Computed values

Crystal	Symmetry	Case	Theory	Remark	Work function [eV]
orthorhombic LaRh2Sn4(100) surface	Pnma, No. 62	terminated by Sn over RhSn	r2SCAN	-	4.52
orthorhombic HfRhBi(101) surface	Pnma, No. 62	-	r2SCAN+rVV10	-	4.44
orthorhombic CaPtSb(001) surface	Pnma, No. 62	terminated by Ca over PtSb	r2SCAN	-	2.91
monoclinic Ca5Pt2(001) surface	C2/c, No. 15	terminated by Ca over Ca and CaPt	r2SCAN	-	2.77
HfTaSe2Te2	Cm	sheet, 2 layers	GAM	doubtful	4.22
CsCl-type LaIn(100) surface	-	terminated by La over In	r2SCAN	-	3.05
orthorhombic La3SnSi(221) surface	Cmmm, No. 65	-	r2SCAN	-	3.11
Ta2Re5GeB2	P4/mbm	(110) surface	r2SCAN	-	4.60
orthorhombic LuZr2N3(103) surface	Immm, No. 71	-	r2SCAN	-	1.91
orthorhombic Tb2Fe2NiSi5(021) surface	Ibam, No. 72	-	r2SCAN	-	4.14
tetragonal ZrCuSiAs(001) surface	P4/nmm, No. 129	terminated by 2 Cu over As	r2SCAN	-	4.92
orthorhombic UFeSi(001) surface	Pnma, No. 62	terminated by U over Si	r2SCAN	-	3.80
cubic TiFeCoGa(110) surface	F-43m, No. 216	4.1-Å-thick slab	r2SCAN	doubtful	4.19
tetragonal SrAu2Ga2(001) surface	P4/nmm, No. 129	terminated by Sr over Au	r2SCAN	-	2.10
Mg4Hg2CdGa	I4/mcm	(211) surface	r2SCAN	-	3.91
Zr8NO2	-	(10-10) surface slab, slab thickness of about 12 Å, indexed in the ordered cell, O atoms nearest the surface replaced with Se	TM	-	3.44